Simulation summary

## MgHg2S3 [Cmc21], interstitial S
HSE06 results
remark: further charges may be stable
(3+/4+) transition level above the valence band: 0.06 eV
(3+/4+) transition level below the conduction band: 1.69 eV
(2+/3+) triple donor level above the valence band: 0.10 eV
(2+/3+) triple donor level below the conduction band: 1.65 eV
(0/2+) transition level above the valence band: 0.76 eV
(0/2+) transition level below the conduction band: 1.00 eV

## monoclinic Cu₂SiSe₃ [Cc, monoclinic], Cu_Si
HSE06 results
(2-/-) double acceptor level above the valence band: 0.86 eV
(2-/-) double acceptor level below the conduction band: 0.53 eV
(3-/2-) triple acceptor level above the valence band: 1.32 eV
(3-/2-) triple acceptor level below the conduction band: 0.07 eV

## BaP3 [C2/m], Si on P's site, site 4i at 0.41 0 0.02
r2SCAN+rVV10 with HSE06 band edges results
(0/+) donor level above the valence band: 0.52 eV
(0/+) donor level below the conduction band: 0.65 eV
(-/0) acceptor level above the valence band: 0.61 eV
(-/0) acceptor level below the conduction band: 0.56 eV

## glassy Sn₃₃.₃₃O₆₆.₆₇, F_O, mean over sites
r2SCAN results
remark: the same calculation in HSE06 failed its lab check; a learned potential made the glass; only 1 of 6 sites gave a value
(0/+) donor level above the valence band: 2.62 eV

## glassy Y₄₀O₆₀, Zr_Y, mean over sites
HSE06 results
remark: this method failed its lab check; a learned potential made the glass
(0/+) donor level above the valence band: 4.83 eV
(0/+) donor level below the conduction band: 0.37 eV
(-/0) acceptor level above the valence band: 4.71 eV
(-/0) acceptor level below the conduction band: 0.49 eV

## Er₂MgSe₄ spinel, Hᵢ
DD-RSH-CAM results
remark: 4f levels left out
(-/+) transition level above the valence band: 1.81 eV
(-/+) transition level below the conduction band: 0.82 eV

## orthorhombic Cd₂ZnTe₂Se [Cmc2₁, orthorhombic], v_Zn
DD-RSH-CAM results
(2-/0) transition level above the valence band: 0.89 eV
(2-/0) transition level below the conduction band: 1.31 eV

## hexagonal CaP [P6̄2m, hexagonal], S_P, site 4h at 1/3 2/3 0.2
r2SCAN with HSE06 band edges results
remark: further charges may be stable
(-/0) acceptor level above the valence band: 0.13 eV
(-/0) acceptor level below the conduction band: 0.87 eV

## cubic In₄AsP₃ [P4̄3m, cubic], O_P
r2SCAN+rVV10 with HSE06 band edges results
(0/+) donor level above the valence band: 0.97 eV
(0/+) donor level below the conduction band: 0.17 eV
(-/0) acceptor level above the valence band: 1.06 eV
(-/0) acceptor level below the conduction band: 0.08 eV

## monoclinic BaPd(PO₄)₂ [C2/m, monoclinic], v_O, site 4i at 0.32 0 0.88
DD-RSH-CAM results
remark: further charges may be stable
(+/2+) double donor level above the valence band: 1.43 eV
(+/2+) double donor level below the conduction band: 2.93 eV

## tetragonal Zn₄BeS₅ [I4̄m2, tetragonal], F_S, site 2c at 0 0.5 0.25
HSE06 results
(-/+) transition level above the valence band: 2.56 eV
(-/+) transition level below the conduction band: 1.20 eV

## monoclinic SrSc₂F₈ [C2/m, monoclinic], Mg_Sc
HSE06 results
(-/0) acceptor level above the valence band: 1.33 eV
(-/0) acceptor level below the conduction band: 6.77 eV

## monoclinic ZrO₂, v_O–Al_Zr center
HSE06 results
remark: at or just beyond a band edge in HSE06
(2-/-) double acceptor level above the valence band: 5.25 eV
(2-/-) double acceptor level below the conduction band: -0.04 eV

## orthorhombic Ag₂CdGeS₄ [Pmn2₁, orthorhombic], Sr_Ag
HSE06 results
remark: further charges may be stable
(0/+) donor level above the valence band: 1.73 eV
(0/+) donor level below the conduction band: 0.03 eV

## orthorhombic Ca₂SnO₄ [Imma, orthorhombic], v_Ca, site 4e at 0 0.25 0.61
r2SCAN with HSE06 band edges results
(+/2+) double donor level above the valence band: 0.95 eV
(+/2+) double donor level below the conduction band: 2.78 eV
(2-/-) double acceptor level above the valence band: 2.10 eV
(2-/-) double acceptor level below the conduction band: 1.63 eV

## Mg3As2 [Ia-3], interstitial H
HSE06 results
(-/+) transition level above the valence band: 1.13 eV
(-/+) transition level below the conduction band: 0.92 eV

## monoclinic InGaZnO₄ [P2/m, monoclinic], v_In–Sn_Ga center, an ordered alloy
r2SCAN results
remark: the host may rearrange around Sn_Ga–v_In(+1); Sn_Ga–v_In(-1) can rearrange into a lower defect; Sn_Ga–v_In can rearrange into a lower defect
(-/+) transition level above the valence band: 0.00 eV

## monoclinic KAgHfTe₂Se [P2₁/m, monoclinic], v_K
HSE06 results
(-/0) acceptor level above the valence band: 0.03 eV
(-/0) acceptor level below the conduction band: 0.59 eV

## orthorhombic SrAg₂SiS₄ [I222, orthorhombic], N_S
r2SCAN with HSE06 band edges results
(-/0) acceptor level above the valence band: 0.04 eV
(-/0) acceptor level below the conduction band: 1.67 eV

## Sn2O(CN2) [Pccn], Si on N's site
HSE06 results
(2+/3+) triple donor level above the valence band: 0.87 eV
(2+/3+) triple donor level below the conduction band: 1.13 eV

## hexagonal BaHfSi₃O₉ [P6̄c2, hexagonal], P_Si
HSE06 results
(-/+) transition level above the valence band: 5.13 eV
(-/+) transition level below the conduction band: 1.35 eV

## orthorhombic Ag₃NbSe₂S₂ [Cmm2, orthorhombic], Pm_Ag, site 4c at 0.25 0.25 0.5
HSE06 results
remark: 4f levels left out
(+/2+) double donor level above the valence band: 0.45 eV
(+/2+) double donor level below the conduction band: 1.83 eV
(0/+) donor level above the valence band: 1.19 eV
(0/+) donor level below the conduction band: 1.09 eV

## wurtzite AlN [P6₃mc, hexagonal], B_Al–B_Al center
PBE0 results
(0/+) donor level above the valence band: 1.71 eV

## P2S7 [P21/c], N on S's site, site 4e at 0.03 0.65 0.82
r2SCAN+rVV10 with HSE06 band edges results
(-/+) transition level above the valence band: 0.93 eV
(-/+) transition level below the conduction band: 2.03 eV

## GaAl4Sb5 [Imm2], O on Sb's site, site 4d at 0 0.1 0.75
HSE06 results
remark: further charges may be stable
(-/+) transition level above the valence band: 0.65 eV
(-/+) transition level below the conduction band: 0.95 eV

## stibnite (Sb₂S₃), S_Sb, site 4c at 0.03 0.25 0.17
HSE06 results
remark: further charges may be stable
(-/+) transition level above the valence band: 0.63 eV
(-/+) transition level below the conduction band: 1.21 eV

## rhombohedral Bi₂Se₂S [R3m, rhombohedral], Pb_Bi, site 3a at 0 0 0.2
r2SCAN+rVV10 with HSE06 band edges results
(-/0) acceptor level above the valence band: 0.00 eV
(-/0) acceptor level below the conduction band: 1.11 eV

## Cu2HgSiSe2S2 [Fmm2], Al on Si's site
r2SCAN with HSE06 band edges results
(-/0) acceptor level above the valence band: 0.04 eV
(-/0) acceptor level below the conduction band: 1.28 eV

## orthorhombic Y₃ScO₆ [Cmc2₁, orthorhombic], Zr_Y, site 8b at 0.2 0.39 0.05
DD-RSH-CAM results
(0/+) donor level above the valence band: 5.76 eV
(0/+) donor level below the conduction band: 1.01 eV
(-/0) acceptor level above the valence band: 6.33 eV

## CaY2ZrO6 [R3], Ca on Y's site, site 3a at 0 0 0.72
HSE06 results
(-/0) acceptor level above the valence band: 0.76 eV
(-/0) acceptor level below the conduction band: 5.47 eV

## hexagonal NaPO₃NH₃ [P6₃, hexagonal], v_Na
HSE06 results
remark: further charges may be stable
(-/0) acceptor level above the valence band: 0.62 eV
(-/0) acceptor level below the conduction band: 6.44 eV

## orthorhombic CaGeO₃ perovskite, v_Ge
r2SCAN with HSE06 band edges results
(4-/3-) transition level above the valence band: 2.05 eV
(4-/3-) transition level below the conduction band: 1.83 eV